Formula; Symmetry; Method; Remark; Result
Ba₃Sr₃Zn₂CdIn₃; Imm2; HSE06; -; unit cell volume (24 atoms) 851.3 Å³
LiF (lithium fluoride); -; vdW-DF3-opt2; -; "cell volume 64.72 Å³; number of formula units Z 4; volume per atom 8.090 Å³"
Ba2NdBiO6; C2/m; r2SCAN; -; "unit cell volume (20 atoms) 334.2 Å³; volume per atom 16.71 Å³"
Hf₂PdAl₃; R3̄m; r2SCAN; -; "cell volume (hexagonal axes) 304.2 Å³; number of formula units Z 3"
Ti₂Te; P6₃/mmc; r2SCAN+SOC; -; "cell volume 121.1 Å³; number of atoms in the cell 6"
Mo4S2TeSe5; Pm; r2SCAN+rVV10; -; "cell volume V 247.7 Å³; number of formula units Z 1; volume per atom 20.64 Å³"
CoNi₂Al₂; I4/mmm; EAM (force field); doubtful: it relaxed to a cell whose proportions differ from the given one's by over 8%; volume of the unit cell (Z = 2) 107.9 Å³
Pd₄Au₃Pb; I4/mmm; r2SCAN; -; "unit cell volume (16 atoms) 270.4 Å³; volume per atom 16.90 Å³"
NiGaSn; P4/nmm; r2SCAN; -; volume of the unit cell (6 atoms) 104.3 Å³
C2H6I5SeTa; Cmc21; PET-OMat-S+D3(BJ) (machine-learned potential); -; "unit cell volume 1434 Å³; number of formula units Z 4"
V₂Ir₃Al; P4/mmm; HISS; -; "unit cell volume 79.57 Å³; number of atoms in the cell 6"
Ag₂MgGeS₄; I4̄; r2SCAN+rVV10; -; cell volume (16 atoms) 352.8 Å³
BaCaBe4P4; Cmmm; r2SCAN; -; "unit-cell volume 339.8 Å³; number of atoms in the cell 20; volume per atom 16.99 Å³"
In₄AlP₂Sb₃; Cm; PBEsol; -; "conventional cell volume 587.8 Å³; number of formula units Z 2"
CsLiPdF₆; P312; r2SCAN; -; "cell volume 157.0 Å³; number of atoms in the cell 9"
SrHg₃Ti₄O₁₂; R3̄; r2SCAN; -; unit cell volume (hexagonal axes, 120 atoms) 1394 Å³
SnS₂ (tin(IV) sulfide); R3̄m; PET-OMAD-S+D3(BJ) (machine-learned potential); -; "unit cell volume (hexagonal axes, 27 atoms) 568.9 Å³; volume per atom 21.07 Å³"
CsK₂InCl₆; R3; r2SCAN+rVV10; -; "unit-cell volume (hexagonal axes) 1005 Å³; number of formula units Z 3"
MoPt₂; Immm; r2SCAN; -; "conventional cell volume (Z = 2) 90.66 Å³; volume per atom 15.11 Å³"
CoSbTe; P2/m; r2SCAN+rVV10; -; "volume of the conventional unit cell 124.1 Å³; number of atoms in the cell 6"
ZrNiP; P63/mmc; r2SCAN; -; "unit cell volume 88.32 Å³; number of atoms in the cell 6"
ScTlTe₃; Cmc2₁; HSE06+D3(BJ); -; "volume of the conventional unit cell (20 atoms) 620.7 Å³; volume per atom 31.04 Å³"
TlPbLaSe6; I422; r2SCAN; -; cell volume V (36 atoms) 997.9 Å³
Ni₉RuAl₂; P4/mmm; r2SCAN; -; conventional cell volume (Z = 1) 134.2 Å³